According to TASK, In8Mg4Sr (space group C2/m, No. 12) has a N(E) within ~0.4 eV of EF of 0.346 states/eV per atom.
At the MS-PBEl level, C10H6Cl2AuI4N2 (space group P-1) (remark: doubtful: the average over energy may be far from the value at the Fermi level itself, and can even change the other way) shows a N(E) within ~0.4 eV of EF of 0.112 states/eV per atom.
According to DFT (PBEsol), Ta replacing Mo (Ta(Mo)) in MoP2 (space group Cmc2_1, No. 36) (1 in 12) has a N(E) within ~0.4 eV of EF of 0.209 states/eV per atom.
At the AM05 level, Al2PdRu2 (space group Fmm2, No. 42) shows a N(E) within ~0.4 eV of EF of 0.960 states/eV per atom.
According to DFT (PBEsol), PbCo2La2Ge3Si2 (space group Cm, No. 8) has a N(E) within ~0.4 eV of EF of 0.382 states/eV per atom and an E − E(C2 ordering) of -1.447 meV per atom.
At the MS2 level, ScAl2GeNO (space group R-3m) shows a N(E) within ~0.4 eV of EF of 0.459 states/eV per atom.
At the HSE06 hybrid DFT level, Pt6CuSb (space group Fm-3m) shows a N(E) within ~0.4 eV of EF of 0.493 states/eV per atom.
According to r2SCAN meta-GGA, AuAgYMg (space group I4/mmm, No. 139) has a N(E) within ~0.4 eV of EF of 0.503 states/eV per atom, a Voigt–Reuss–Hill shear modulus of 31.06 GPa, an aggregate Young's modulus Y (VRH) of 82.23 GPa, an alloy formation enthalpy from the P4/mmm parent compounds MgYAu2 and MgYAg2 of -10.79 meV per atom, a Poisson's ratio from the Hill-averaged bulk and shear moduli of 0.324 and a polycrystalline P-wave velocity of 3.765 km/s.
According to TASK, CdMnSn (space group P4/nmm) (remark: not the ground state) has a N(E) within ~0.4 eV of EF of 0.434 states/eV per atom and a highest spin moment of any atom of 4.179 Bohr magnetons.
At the r2SCAN+SOC level, a neutral Hf-on-Zr antisite defect (Hf(Zr)) (site 4 of 5) in NbZr5HfN7 (space group R3m, No. 160) (42-atom cell) shows a N(E) within ~0.4 eV of EF of 0.328 states/eV per atom.
According to HSE06 hybrid DFT, a neutral Zr vacancy defect (Vac(Zr)) (next to 2 Ge and 4 Si) in Zr3GeSi (space group C2/m, No. 12) (30-atom cell) has a N(E) within ~0.4 eV of EF of 0.572 states/eV per atom.
At the DFT (PBEsol) level, a neutral Mo-on-Sn antisite (9-fold site) in MoSn5 (space group I4/mcm) (24-atom cell) shows a N(E) within ~0.4 eV of EF of 0.474 states/eV per atom.